Formula, Space group, System, Theory, Remark, Coefficient of the T-linear term in the electronic heat capacity [mJ/(mol K²)]
Ni5AlSe2, I4/mmm, +2.25% biaxial strain in the (001) plane, PBEsol+DMFT, -, 14.280
Nb2WSi2, "P4/mbm, No. 127", -, PBEsol+DMFT, -, 7.270
MgNi2In, P63/mmc, "(10-10) surface, 3.7 Å film", PBEsol+DMFT, -, 14.012
Pd2Ni, "I4/mmm, No. 139", +1% axial strain in the [001] direction, PBEsol+DMFT, -, 32.43
ThCr2Si2-type SrCo2Si2, "I4/mmm, No. 139", -, PBEsol+DMFT, -, 5.580
LaHfNi2, "Amm2, No. 38", -, PBEsol+DMFT, -, 8.252
Fe3InSn2, "P6/mmm, No. 191", -, PBEsol+DMFT, not the ground state, 196.08
Ru7Pd, "Im-3m, No. 229", in the unit cell of Fe7Pd, PBEsol+DMFT, -, 42.384
TiMnGaC, "P-6m2, No. 187", -, PBEsol+DMFT, -, 15.944
Pd2GeSi, "Fm-3m, No. 225", -, PBEsol+DMFT, -, 3.868
Ti4ZnInO2, "P-6m2, No. 187", -2.4% (10-10) biaxial strain, PBEsol+DMFT, -, 18.904
Co3GaAl2Zn, "C2/m, No. 12", -, PBEsol+DMFT, -, 18.641